{"compound": "Ag2BeSiS4", "space_group": "No. 7", "method": "r2SCAN+rVV10", "volume of the unit cell (16 atoms) [Å³]": 303.5, "volume per atom [Å³]": 18.97}
{"compound": "lead zirconium titanium oxide (Pb3ZrTi2O9)", "space_group": "No. 25", "method": "DFT (PBEsol)", "unit cell volume (15 atoms) [Å³]": 199.8}